Calculated properties

1. ZnAgMgGd in F-43m: PBE volume of the unit cell (Z = 4) 340.3 Å³
2. Ga3AsSb2 in I-4m2: r2SCAN unit cell volume 321.0 Å³, number of formula units Z 2, volume per atom 26.75 Å³
3. Mn2Sc2S5 in P2/m: r2SCAN volume of the unit cell (72 atoms) 1454 Å³
4. CuAu-I-type Ga₂SbAs: r2SCAN cell volume 102.9 Å³, number of atoms in the cell 4, volume per atom 25.72 Å³